{"compound": "AgCuHgGeS4", "space_group": "I-4", "method": "r²SCAN + spin-orbit coupling", "remark": "The undoped crystal's own electrons and holes change the coefficient by 10 μV/K or more up to 10¹⁸ per cm³ at 300 K, up to 10¹⁹ at 600 K and up to 10²⁰ at 900 K, and the second set's often at heavier doping and lower temperature too. Those values, of which some even have their sign reversed, hang on the gap, and on giving electrons and holes the same relaxation time. r2SCAN usually makes a gap too narrow. HSE06 gives these bands a gap of 1.03 eV", "thermopower S (undoped, T = 300 K) [μV/K]": -348, "thermopower S (undoped, T = 600 K) [μV/K]": -164, "thermopower S (undoped, T = 900 K) [μV/K]": -116}
{"compound": "V4CrIr5", "space_group": "P4/mmm", "method": "DFT-r2SCAN", "total DOS at the Fermi energy calculated with SOC [per eV per atom]": 0.99, "E_coh (SOC) [eV per atom]": 5.89}
{"compound": "Ca3PtO6", "space_group": "R-3", "method": "DFT-r2SCAN", "average vibrational frequency of the calcium atoms [cm^-1]": 221, "average vibrational frequency of the platinum atoms [cm^-1]": 196, "average vibrational frequency of the oxygen atoms [cm^-1]": 399}
{"compound": "BaPdPtO6", "space_group": "P312", "method": "DFT-r2SCAN", "average vibrational frequency of the barium atoms [cm^-1]": 86, "average vibrational frequency of the palladium atoms [cm^-1]": 257, "average vibrational frequency of the platinum atoms [cm^-1]": 193, "average vibrational frequency of the oxygen atoms [cm^-1]": 436}
{"compound": "bixbyite In2O3", "system": "germanium-nitrogen pair (Ge_In–N_O)", "method": "DFT-r2SCAN", "remark": "the host may rearrange around Ge_In–N_O(+5); Ge_In–N_O(+5) may not be converged", "metastable (4+/5+) CTL above the VBM [eV]": -0.23}
{"compound": "alpha-GaF3", "system": "evaluated at temperature T = 300 K", "method": "DFT-r2SCAN", "ω at 50% κ_ph accumulation [cm^-1]": 82, "ω at 90% κ_ph accumulation [cm^-1]": 218}
{"compound": "ordered Sr0.5Ca0.5SnS2", "space_group": "P2/m", "method": "DFT-r2SCAN", "volume [Å³ per atom]": 25}
{"compound": "Y7V8MoO32 (010) surface", "space_group": "C2", "method": "DFT-r2SCAN", "specific surface energy [J m-2]": 0.7}
{"compound": "ordered Cd0.6Zn0.4Se0.2Te0.8", "space_group": "R3m", "system": "neutral vacant tellurium site (site 3 of 4), supercell size: 40 atoms", "method": "HSEsol", "computed widest gap in the density of states around E_F [eV]": 1.442, "computed occupied-unoccupied gap [eV]": 1.442}
{"compound": "ZrAs2", "space_group": "P4/nmm", "method": "DFT-r2SCAN", "absorption cross section per unit volume of a small sphere in water from 400 to 700 nm [μm²/μm³]": 11, "absorption cross section per unit volume of a small sphere in water from 700 to 1350 nm [μm²/μm³]": 5.0}
{"compound": "CaAgGaF6", "space_group": "P-31c", "method": "DFT-r2SCAN", "F 2p PDOS per atom integrated over occupied states": 5.7, "fluorine 2p band centre (filled states only, valence band top at zero) [eV]": -3.90}
{"compound": "LiCrW2O8", "space_group": "C2/c", "method": "r²SCAN+U", "E_above_hull [meV per atom]": 0.0, "density ρ [g/cm^3]": 7.18}
{"compound": "LiBaGdO3", "space_group": "Cmcm", "method": "DFT-r2SCAN", "ratio of bulk to shear moduli (K/G)": 2.25, "longitudinal wave speed c_L [km/s]": 4.85, "shear wave velocity [km/s]": 2.56, "average sound velocity [km/s]": 2.87, "T_Debye [K]": 346, "minimum lattice contribution to the thermal conductivity [W/(m·K)]": 0.91}
{"compound": "Ca2LaMg", "space_group": "I4/mmm", "method": "DFT-r2SCAN", "ω_p [eV]": 0.91, "root mean square (RMS) electron velocity on the Fermi surface [×10⁵ m/s]": 1.56, "figure of merit ρ_0λ [×10⁻¹⁶ Ω m²]": 101, "min. plasma freq. [eV]": 0.88, "maximum Drude plasma frequency [eV]": 0.97, "figure of merit ρλ along the optimal transport axis [×10⁻¹⁶ Ω m²]": 89.0}
{"compound": "hcp Cs", "method": "DFT-r2SCAN", "Cs 5p PDOS per atom integrated over occupied states": 6.0, "barycentre of the filled part of the Cs 5p band referenced to the Fermi energy [eV]": -11.27}
{"compound": "Y6Mg5Bi (011) surface", "space_group": "Immm", "system": "terminated by a half layer of Bi, with Y beneath", "method": "DFT-r2SCAN", "mean of the two principal surface stresses (tension positive) [N/m]": 0.3}